Computed values

r2SCAN0 gives the barium strontium lutetium oxide Ba24Sr11LuO36 (Pmmm, no. 47) a volume of the conventional unit cell of 1399 Å³ and a number of atoms in the cell of 72. MACE-MPA-0 (machine-learned potential) gives InAuO (Cmme) a cell volume V (12 atoms) of 258.8 Å³.